Simulation summary

According to r2SCAN with HSE06 band edges, a Mg_Cu center in Sr3Mg2Cu2As4 (P-3m1) (under the most favorable growth conditions for the defect) has a defect formation energy at the valence band maximum (q = +1) of 0.60 eV and a defect formation energy at the valence band maximum (q = 0) of 1.56 eV.